DFT results

O4 Ti1 V1 in I-4m2, #119
functional: r2SCAN
lattice constant a: 3.753 Å
lattice constant c: 9.448 Å
density: 4.062 g/cm³
mean distance to the nearest neighbour: 1.917 Å
shortest distance from Ti to its first shell of neighbours: 1.923 Å
longest distance from Ti to its first shell of neighbours: 2.007 Å

Co6 Ga1 Ta1 in Fm-3m, #225, double counting: fixed, bands: pbesol, kelvin: 600
functional: PBEsol+DMFT at 600 K with a fixed double counting, paramagnetic
paramagnet's gap by DMFT: 0.0 eV
mass enhancement by DMFT: 1.92
electronic heat capacity coefficient γ by DMFT, per formula unit: 66.1 mJ/(mol K²)
paramagnet's largest lasting local moment along one axis by DMFT: 0.50 μB
largest instantaneous local moment along one axis by DMFT: 1.50 μB

Ba1 Mo2 O16 P4 in P2_1/c, #14
functional: r²SCAN+U
magnetic moment: 0.00 μB/atom

Ba4As3 in I-43d
functional: r²SCAN+rVV10
site moments (As): 0.08 μB

Co1 Ge2 Pd1 Si2(11-20) surface in R3m, #160, film 4.0 angstroms in thickness
functional: r²SCAN+rVV10
calculated band gap: 0.00 eV

PbB12H12 in P31c
functional: r2SCAN
hole mass (in the ab plane): 6.8 m_e
hole mass (along c): 2.2 m_e

ordered SrCuGe0.5Si0.5 in P4mm, #99
functional: PET-OMat-S (machine-learned potential)
elastic constant C44: 30.09 GPa
Poisson's ratio (Hill average): 0.234
longitudinal speed of sound in a polycrystal: 4.096 km/s
transverse speed of sound in a polycrystal: 2.413 km/s
elastic Debye temperature: 282.4 K

Ho1 K3 O8 V2 in P-3m1, #164
functional: r2SCAN
electrons per atom (filled shells, O 2p): 4.9
band centre from the valence band top (filled shells, O 2p): -1.68 eV